ScAl2N3 in P3m1 (+2% biaxial strain in the (0001) plane, other dimensions held) was studied in DFT-PBEsol, where its static permittivity equals 10.9.

Within DFT-PBE, ordered AlAs0.5P0.5 in No. 115 (remark: doubtful) is found to have a static permittivity of 11.0.

Within DFT-PBE, tetragonal strontium stannate is found to have a static permittivity of 21.7. Experiment gives SrSnO3 (perovskite, Pnma) a static permittivity of 18 (ceramic, 293 K, at 1 MHz).

cesium silver bismuth chloride double perovskite was studied in DFT-PBEsol, where its static permittivity equals 13.1.

ordered Zr0.5Ti0.5CoBi in No. 115 (in the unit cell of ZrTiCo2Sb2) was studied in DFT (r2SCAN) (remark: doubtful), where its static permittivity equals 28.4.

orthorhombic calcium metatantalate was studied in DFT (r2SCAN), where its static permittivity equals 39.8. Measurements on CaTa2O6 (phase not stated) find a static permittivity of 21.2 (ceramic, microwave frequency).

Within DFT-PBEsol, scheelite-type barium tungstate in No. 88 is found to have a static permittivity of 9.4. In experiments on it, the static permittivity is 8.2 (ceramic, microwave).

Bi3ScO3F6 in R-3 was studied in DFT (r2SCAN), where its static permittivity equals 21.1.

Within r²SCAN+rVV10, tetragonal bismuth oxychloride is found to have a static permittivity of 41.2.

Within DFT-PBEsol, hexagonal lanthanum oxide (+2.25% biaxial strain parallel to (0001)) is found to have a static permittivity of 29.8. Measurements on unstrained La2O3 (hexagonal, P-3m1) find a static permittivity of 30.

anatase-type ZrO2 in I41/amd (-2.25% uniaxial strain along [001], other dimensions held) was studied in DFT-PBEsol, where its static permittivity equals 15.2. As measured, ZrO2 (phase not stated) has a static permittivity of 25 (gate dielectric).

thallium(I) orthoborate in No. 176 was studied in r²SCAN+rVV10, where its static permittivity equals 13.3.

calcium fluoride in No. 136 (+2.4% biaxial strain parallel to (001)) was studied in DFT-PBE, where its static permittivity equals 6.6. Experimentally, unstrained CaF2 (cubic, Fm-3m) has a static permittivity of 6.81 (single crystal, 300 K).

Within DFT (r2SCAN), B3 beryllium sulfide is found to have a static permittivity of 7.1.

Within DFT-PBEsol, KMgYN2 in No. 115 (at 2 gigapascals) is found to have a static permittivity of 10.8.

K3Au3Sb2 in No. 166 was studied in r²SCAN+rVV10, where its static permittivity equals 15.4.

Within DFT-PBEsol, ordered AlAs0.25P0.75 in No. 215 (remark: doubtful) is found to have a static permittivity of 10.8.

Within DFT-PBE, ordered Sc0.5In0.5N in No. 166 is found to have a static permittivity of 48.7.

Within r²SCAN+rVV10, TlPt2Se3 in P-3m1 is found to have a static permittivity of 23.5.

CsNbWO6 in No. 9 was studied in DFT (r2SCAN), where its static permittivity equals 56.8.

NaCl-type sodium hydride (-2.25% biaxial strain parallel to (001)) was studied in PBE+D4, where its static permittivity equals 8.9.

B6Sb in No. 166 was studied in DFT-PBEsol, where its static permittivity equals 9.4.

sulvanite-type copper niobium selenide was studied in PBE+D3(BJ)-ATM, where its static permittivity equals 8.2.

LiICl4 in P-1 was studied in r²SCAN+rVV10, where its static permittivity equals 11.2.